First-principles data

rVV10 gives In2Ga2S3Te in P3m1 a conventional cell volume (8 atoms) of 217.8 Å³.